First-principles data

Within r2SCAN+U+rVV10, trigonal Rb₃NaCo₂Cl₈ (space group P-3m1) is found to have an ab-plane effective electron mass of 38 mₑ and a c-axis electron effective mass of 14 mₑ.

Within r2SCAN meta-GGA, Hf24N23 (space group P31m) (wavelength: 633, thickness: 10) is found to have a smallest principal plasma frequency ħω_p of 3.12 eV, a second-largest principal plasma energy ħω_p as a fraction of the largest of 1, a reflectivity at 633 nm of 74 %, a LSPR quality factor −ε′/ε″ (λ = 633 nm) of 1.20, a lightness L* of 87 and a red–green coordinate a* of -1.

Within r2SCAN meta-GGA, CsH5I2O6F4 (space group P21/c) is found to have a n(O 2p) per atom summed over filled states of 4.9, a DOS-weighted average of E − E_VBM over occupied O 2p states of -2.67 eV, a n(F 2p) per atom summed over filled states of 5.6 and a DOS-weighted average of E − E_VBM over occupied F 2p states of -3.02 eV.

Within r2SCAN meta-GGA, rhombohedral Li₈ReO₆ (space group R-3) is found to have a Li–O nearest-neighbor distance of 1.87 angstrom and a Re–O nearest-neighbor distance of 2.06 angstrom.

L12 CrPt₃ (ε_biax = +1.5% in the (001) plane) was studied in DFT-LDA, where its softest optical mode frequency at q = 0 (negative if unstable) equals 114.4 cm^-1.

Within r2SCAN + SOC, half-Heusler YPdSb (space group F-43m) (remark: The undoped crystal's own electrons and holes change the coefficient by 10 μV/K or more up to 10¹⁸ per cm³ at 300 K, up to 10¹⁹ at 600 K and up to 10²⁰ at 900 K, and the second set's often at heavier doping and lower temperature too. Those values hang on the gap, and on giving electrons and holes the same relaxation time. HSE06 gives these bands a gap of 0.34 eV) is found to have a σ/τ (undoped, 300 K) of 0.077 ×10¹⁸ per Ω m s, a σ/τ (undoped, 600 K) of 1.3 ×10¹⁸ per Ω m s and a σ/τ (undoped, 900 K) of 4.3 ×10¹⁸ per Ω m s.

Within r2SCAN meta-GGA, Zr4O5N2 (space group I4cm) is found to have a magnetic moment of 0.00 Bohr magnetons per atom.

tetragonal BiOCl(001) with a hexagonal Ti(0001) overlayer, coincidence cell 2 was studied in r2SCAN+rVV10, where its shortest interfacial contact distance equals 2.41 angstrom and its potential step due to the interface dipole equals -0.0171 eV.

Within r2SCAN+rVV10, the orthorhombic perovskite-type LaScO₃(001)–Hf(0001) interface (remark: this method failed a lab check: a work of adhesion's change between two substrates) is found to have a work of separation of 2.30 J m-2, an adhesion work (no more than twice the surface energy of the metal) of 2.30 J m-2 and a wetting angle of 86.5 deg.

monoclinic C₁₀H₈Cl₂HgN₂S₂ (space group C2/c) was studied in r2SCAN+rVV10, where its V_zz(N) equals -6.85 ×10²¹ V/m², its abs(C_Q) for N equals 3.38 MHz, its N NQR frequency ν_NQR (highest line) equals 2.67 MHz, its V_zz(S) equals -24.8 ×10²¹ V/m² and its EFG asymmetry (S) equals 0.80.

Within r2SCAN meta-GGA, Sc6NiAl2 (space group P-62m) is found to have an optical reflectivity R at 450 nm of 43 %, an optical reflectivity R at 550 nm of 47 %, an optical reflectivity R at 633 nm of 49 % and an optical reflectivity R at 650 nm of 50 %.

D022 NbNi₃ (uniaxial strain ε = +1% along [110]) was studied in HISS, where its computed electronic band gap equals 0.00 eV.